Computed values

crystal; symmetry; case; method; remark; result
amorphous La2Si2O7; -; Y on La's site; hybrid DFT (HSE06); "this method missed its lab check; a learned potential made the glass; only 2 of 6 sites gave a value"; "standard deviation of the vertical +1 → 0 trap level above the valence band edge, taken over sites 0.08 eV; standard deviation of the vertical -1 → 0 trap level above the valence band edge, taken over sites 0.34 eV"
Tl₃OF; P2₁/m; -; r²SCAN+rVV10; -; "conduction-band effective mass along b 0.21 m_e; conduction-band effective mass at 2° from the c axis 0.60 m_e; electron effective mass m* along a direction tilted 2° from the reciprocal axis a* 4.1 m_e"
ScCoPtGa; F4̄3m; -; DFT (r2SCAN); -; "ε2^inter(0.5 eV) 44; ε2^inter(0.75 eV) 10; ε2^inter(1 eV) 8.1; ε2^inter(1.25 eV) 20; ε2^inter(1.5 eV) 25; ε2^inter(2 eV) 16"
Au₂In₂SeS₃; Cm; -; DFT (PBEsol); -; "minimum optical phonon frequency ω_min at the Γ point (imaginary modes negative) 40.79 cm^-1; average high-frequency dielectric constant 6.800; directionally averaged long-wavelength refractive index 2.608"
Zr(H2PO4)(PO4)·2H2O; P21; -; r²SCAN and r²SCAN+rVV10; signs depend on the cell's orientation; "r43 Pockels coefficient 1.04 pm/V; r22 Pockels coefficient -1.03 pm/V; r52 Pockels coefficient -0.53 pm/V; r32 Pockels coefficient 0.37 pm/V; r12 Pockels coefficient 0.33 pm/V; r61 Pockels coefficient 0.27 pm/V"
As2Se3; P-1; As vacancy, site 2i at 0.06 0.13 0.16; r²SCAN+rVV10 with HSE06 band edges; "further charges may be stable; From another starting structure this defect rearranged the whole cell, so a lower form exists, its energies are upper limits, and its levels may be wrong"; "ZPL of the conduction-band-to-defect transition (initial charge state 0) 1.31 eV; lattice reorganization energy λ (e⁻ capture, initial q = 0) 0.43 eV; mean phonon energy ħω for electron capture at q = 0 12 meV; lower bound to the Huang-Rhys S factor for electron capture at a centre in charge state 0 34.9; configuration-coordinate crossing-point barrier for electron capture by the 0 charge state 0.44 eV; luminescence band maximum for radiative capture of an electron by the defect with charge 0 0.87 eV"
P213 CoSi(100) on Fd-3m ZnGa2O4(100); -; -; r²SCAN+rVV10 with HSE06 band edges; this method failed a lab check: a barrier's change between two metals on one substrate; "n-type Schottky barrier height 1.13 eV; p-type Schottky barrier height 3.29 eV"
Ge2ON2; Cmc21; interstitial N; r²SCAN with HSE06 band edges; further charges may be stable; "trap level Et − Ev (-1/-3) 3.98 eV; trap depth Ec − Et (-1/-3) 0.45 eV"
Pt3Cu3Zn2; Pmmm; -; DFT (r2SCAN); -; average volume per atom 13.4 Å^3/atom
Ta2O3(SeO3)2; P21/c; -; DFT (r2SCAN); -; "Se–O nearest-neighbor distance 1.69 Å; Ta–O nearest-neighbor distance 1.89 Å"
C₁₂H₁₄ClN₅O₂S; P1̄; -; r²SCAN+rVV10; -; "E_hull 296 meV atom⁻¹; cohesive energy 4.67 eV per atom; volumetric mass density 1.55 g/cm³"
ZnAlPS; R3m; -; DFT (r2SCAN); -; "maximum Pockels coefficient r_max 1.76 pm/V; max. electro-optic FOM (n³r) 28.1 pm/V; largest electro-optic n³r normalised to the permittivity along the field 3.04 pm/V"
Sr₂PtZn₇; P4̄m2; -; DFT (r2SCAN); -; "width of the hyperbolic region 0.00 eV; mean ε2 over 800–2500 nm (interband only, no Drude term) 43"
YSeS; P21/c; -; DFT (r2SCAN); -; "elastic stiffness constant C44 62.0 GPa; elastic stiffness constant C55 34.6 GPa; elastic stiffness constant C66 38.6 GPa; elastic stiffness constant C15 -1.0 GPa; elastic stiffness constant C25 2.7 GPa; elastic stiffness constant C35 3.5 GPa"
C₁₃H₁₄Cl₂CoN₂; Imm2; -; r²SCAN+rVV10; -; "average on-site IFC (N) 783 N/m; average on-site IFC (H) 238 N/m; average on-site IFC (Co) 180 N/m; average on-site IFC (C) 784 N/m; average on-site IFC (Cl) 64 N/m"
HgCdTe₂(100) [zincblende (110)]/Ag₂BaSnS₄(001) heterointerface; -; -; r²SCAN+rVV10 with HSE06 band edges; -; "valence band discontinuity ΔEv (positive if higher in HgCdTe₂) -0.0579 eV; conduction band discontinuity ΔEc (positive if higher in HgCdTe₂) -0.946 eV"